Task: estimate the r2SCAN+D3(BJ) result for Sn2PtS4Se2 (space group C2/m).
Answer: shortest distance from S to its first shell of neighbours 2.387 Å and longest distance from S to its first shell of neighbours 2.591 Å